| crystal | symmetry | method | result |
|---|---|---|---|
| YInS3 | Ama2 | r2SCAN+rVV10 and r2SCAN | electron Frohlich coupling 1.52; electron polaron binding 57 meV; hole Frohlich coupling 1.98; hole polaron binding 77 meV; hole polaron mass 1.7 m_e; mean longitudinal polar phonon 37 meV |
| SrTeO3 (strontium tellurite) | No. 14 | r²SCAN | electron Frohlich coupling 4.37; electron polaron binding 202 meV; hole Frohlich coupling 7.41; mean longitudinal polar phonon 43 meV |
| Mg2GeSiN4 | No. 31 | r²SCAN | electron Frohlich coupling 0.725; electron polaron binding 72 meV; electron polaron mass 0.35 m_e; hole Frohlich coupling 2.09; hole polaron binding 211 meV; mean longitudinal polar phonon 98 meV |
| strontium magnesium antimonide Sr2MgSb2 | No. 36 | r2SCAN+rVV10 and r2SCAN | electron Frohlich coupling 0.785; electron polaron binding 16 meV; electron polaron mass 0.36 m_e; hole Frohlich coupling 0.976; hole polaron binding 21 meV; hole polaron mass 0.64 m_e |
| barium hafnium titanium oxide Ba2HfTiO6 | No. 99 | r²SCAN | electron Frohlich coupling 2.44; electron polaron binding 183 meV; electron polaron mass 1.4 m_e; hole Frohlich coupling 3.52; hole polaron binding 266 meV; mean longitudinal polar phonon 73 meV |
| ZrAsO4 | No. 8 | r²SCAN | electron Frohlich coupling 2.95; electron polaron binding 223 meV; hole Frohlich coupling 5.17; hole polaron binding 405 meV; mean longitudinal polar phonon 72 meV |
| TiSrGeO5 | No. 14 | r²SCAN | electron Frohlich coupling 3.31; electron polaron binding 264 meV; hole Frohlich coupling 5.50; hole polaron binding 460 meV; mean longitudinal polar phonon 77 meV |
| tetragonal lead monoxide | - | r2SCAN+rVV10 and r2SCAN | electron Frohlich coupling 0.900; electron polaron binding 50 meV; electron polaron mass 0.39 m_e; hole Frohlich coupling 3.06; hole polaron binding 174 meV; mean longitudinal polar phonon 54 meV |
| SrSi2O5 | No. 64 | r²SCAN | electron Frohlich coupling 2.33; electron polaron binding 164 meV; electron polaron mass 0.70 m_e; mean longitudinal polar phonon 69 meV |
| strontium calcium zinc fluoride SrCa2ZnF8 | No. 10 | r²SCAN | electron Frohlich coupling 4.74; electron polaron binding 236 meV; electron polaron mass 2.1 m_e; hole Frohlich coupling 23.5; mean longitudinal polar phonon 46 meV |
| scandium aluminum selenide ScAlSe3 | No. 40 | r2SCAN+rVV10 and r2SCAN | electron Frohlich coupling 1.55; electron polaron binding 60 meV; electron polaron mass 1.6 m_e; hole Frohlich coupling 1.06; hole polaron binding 40 meV; hole polaron mass 0.67 m_e |
| ZnSeO4·H2O | C2/c | r²SCAN | electron Frohlich coupling 2.43; electron polaron binding 136 meV; electron polaron mass 0.77 m_e; hole Frohlich coupling 6.80; mean longitudinal polar phonon 54 meV |
| Ca4HfN4 | P-1 | r²SCAN | electron Frohlich coupling 1.13; electron polaron binding 70 meV; electron polaron mass 0.53 m_e; hole Frohlich coupling 2.76; hole polaron binding 176 meV |
| La6ZnGe2S14 | P3 | r²SCAN | electron Frohlich coupling 2.29; electron polaron binding 66 meV; electron polaron mass 1.5 m_e; hole Frohlich coupling 2.09; hole polaron binding 62 meV; hole polaron mass 1.4 m_e |
| KCdCl3 (potassium cadmium trichloride) | No. 62 | r2SCAN+rVV10 and r2SCAN | electron Frohlich coupling 2.94; electron polaron binding 77 meV; electron polaron mass 0.79 m_e; mean longitudinal polar phonon 25 meV |
| type-I clathrate silicon | - | r²SCAN | electron Frohlich coupling 0.003; electron polaron binding 0.099 meV; electron polaron mass 0.72 m_e; hole Frohlich coupling 0.002; hole polaron binding 0.091 meV; hole polaron mass 0.60 m_e |